[DFT-PBE] BaYbIn4 (P-6m2): density = 6.96 g/cm³, energy above competing phases = 19 meV/atom, cohesive energy = 2.58 eV/atom, states at Fermi level = 0.38 per eV per atom
[DFT-r2SCAN] CaNi2Si4 (I4/mmm): density = 3.57 g/cm³, cohesive energy = 4.55 eV/atom, states at Fermi level = 0.46 per eV per atom
[DFT-r2SCAN] Sc2Zr3N6 (C2/m): density = 5.26 g/cm³, energy above competing phases = 76 meV/atom, cohesive energy = 6.77 eV/atom
[DFT-PBE] Li3Si (P2/m): density = 1.40 g/cm³, energy above competing phases = 5 meV/atom, cohesive energy = 2.60 eV/atom, states at Fermi level = 0.15 per eV per atom
[DFT-r2SCAN] VMoC2 (P63/mmc): density = 7.39 g/cm³, energy above competing phases = 93 meV/atom, cohesive energy = 6.67 eV/atom, states at Fermi level = 0.42 per eV per atom
[DFT-r2SCAN] CaEu2H6 (P-6): density = 5.05 g/cm³, energy above competing phases = 7 meV/atom, cohesive energy = 2.95 eV/atom
[r2SCAN+rVV10] Hf3TiBi5 (P63/mcm): density = 12.47 g/cm³, energy above competing phases = 229 meV/atom, cohesive energy = 4.22 eV/atom, states at Fermi level = 0.71 per eV per atom
[DFT-r2SCAN] HgPb2 (I4/mmm): density = 11.79 g/cm³, energy above competing phases = 18 meV/atom, cohesive energy = 2.01 eV/atom, states at Fermi level = 0.45 per eV per atom; vs experimental value: HgPb2 (body-centred tetragonal, I4/mmm): density 12.1 g/cm³ (X-ray density)
[DFT-r2SCAN] MnFeS2 (Pna21): density = 3.60 g/cm³, energy above competing phases = 34 meV/atom, cohesive energy = 4.25 eV/atom
[DFT-r2SCAN] NiRhIn2 (Fm-3m): density = 10.21 g/cm³, energy above competing phases = 87 meV/atom, cohesive energy = 4.00 eV/atom, states at Fermi level = 0.60 per eV per atom
[DFT-r2SCAN] GdLu2ScAl4 (P4/mmm): density = 6.39 g/cm³, cohesive energy = 4.31 eV/atom, states at Fermi level = 0.34 per eV per atom
[DFT-r2SCAN] EuPd2 (Fd-3m): density = 10.36 g/cm³, cohesive energy = 4.21 eV/atom, states at Fermi level = 0.62 per eV per atom